Calculated properties

VAlGe [P4/nmm] / DFT-r2SCAN / abs(C$_Q$) for Al 8.93 MHz / highest NQR transition frequency for Al 2.68 MHz / V$_{zz}$ at the Ge nucleus -7.00 ×10²¹ V/m² / asymmetry parameter η of the Ge EFG tensor 0.00 / abs(C$_Q$) for Ge 33.2 MHz / highest NQR transition frequency for Ge 5.53 MHz
Zr$_2$NiAs [P2$_1$/m] / DFT-r2SCAN / abs(C$_Q$) for As 12.8 MHz / highest NQR transition frequency for As 7.25 MHz
NiMnI$_4$ [R$\bar{3}$m] / r2SCAN+U+rVV10 / abs(C$_Q$) for Mn 3.96 MHz / highest NQR transition frequency for Mn 1.19 MHz
MgZr3N [Cmcm] / DFT-r2SCAN / abs(C$_Q$) for N 0.342 MHz / highest NQR transition frequency for N 0.272 MHz
LaCrFeC$_2$ [I$\bar{4}$m2] / DFT-r2SCAN / abs(C$_Q$) for Cr 17.8 MHz / highest NQR transition frequency for Cr 8.90 MHz / V$_{zz}$ at the Fe nucleus 2.84 ×10²¹ V/m² / asymmetry parameter η of the Fe EFG tensor 0.00 / V$_{zz}$ at the C nucleus -0.99 ×10²¹ V/m² / asymmetry parameter η of the C EFG tensor 0.90
LaMgRu [C2/m] / DFT-r2SCAN / abs(C$_Q$) for Mg 6.40 MHz / highest NQR transition frequency for Mg 1.90 MHz / V$_{zz}$ at the Ru nucleus 12.9 ×10²¹ V/m² / asymmetry parameter η of the Ru EFG tensor 0.11 / abs(C$_Q$) for Ru 143 MHz / highest NQR transition frequency for Ru 42.9 MHz
ScZrFe$_{10}$ [Pmmm] / DFT-r2SCAN / abs(C$_Q$) for Zr 43.1 MHz / highest NQR transition frequency for Zr 12.9 MHz
La$_2$OSe$_2$ [Ibam] / DFT-r2SCAN / abs(C$_Q$) for O 0.233 MHz / highest NQR transition frequency for O 0.069 MHz / V$_{zz}$ at the Se nucleus 4.64 ×10²¹ V/m² / asymmetry parameter η of the Se EFG tensor 0.49
SrHfSiO$_5$ [C2/c] / DFT-r2SCAN / abs(C$_Q$) for Hf 3564 MHz / highest NQR transition frequency for Hf 755 MHz / V$_{zz}$ at the Si nucleus -0.73 ×10²¹ V/m² / asymmetry parameter η of the Si EFG tensor 0.60
ScNi$_5$Sb [P4/mmm] / DFT-r2SCAN / abs(C$_Q$) for Sb 26.3 MHz / highest NQR transition frequency for Sb 7.88 MHz
HgInVCl$_6$ [C2] / r2SCAN+U+rVV10 / abs(C$_Q$) for V 8.55 MHz / highest NQR transition frequency for V 1.69 MHz
BaPdAsO$_6$ [P312] / DFT-r2SCAN / abs(C$_Q$) for As 12.6 MHz / highest NQR transition frequency for As 6.28 MHz / V$_{zz}$ at the O nucleus -9.85 ×10²¹ V/m² / asymmetry parameter η of the O EFG tensor 0.95 / abs(C$_Q$) for O 6.10 MHz / highest NQR transition frequency for O 1.63 MHz